Calculated properties

Calculations on CdZnTe2 (I-42d) with r2SCAN+SOC yield a undoped conductivity over relaxation time (900 K) of 0.0021 ×10¹⁸ per Ω m s. Calculations on monoclinic DyRb<sub>2</sub>Te<sub>4</sub>Y (#10) with r2SCAN+rVV10 yield a field gradient Vzz (Y) of 0.193 ×10²¹ V/m² and a field gradient's asymmetry (Y) of 0.11.